Computed values

With r²SCAN, we obtain for Cs$_{2}$LiO$_{4}$P [Cmc2$_{1}$, No. 36] an electronic part of the relative permittivity (ε$_{el}$) of 2.65, an ionic dielectric constant of 4.76, an index of refraction of 1.63, a refractive index anisotropy (Δn) of 0.017, a reflectance in the transparent region below the gap of 0.057 and an electronic polarizability of 12.0 Å³ per formula unit.